Crystal, Symmetry, Case, Functional, Result
C20H8Br2O2, #14, -, r²SCAN+rVV10, distance to the next valence band 0.00 eV
LiBeBO3, P-1, at 300 K, r2SCAN, cubic forces at classical thermal displacements percent of harmonic 14; four phonon percent of heat carrying phonons scattering 9; tunnelling percent of conductivity 2
NiAu5Ga4, C2/m, -, r2SCAN, absorption of a small sphere in water (400 to 700 nm) 15 μm²/μm³; absorption of a small sphere in water (700 to 1350 nm) 3.6 μm²/μm³
LiNiSO4F, P-1, "neutral S-on-Ni antisite (site 1 of 2), 32-atom cell", r2SCAN, mean outward shift of the defect site's first shell of neighbours 0.186 Å; largest shift of a host atom 0.416 Å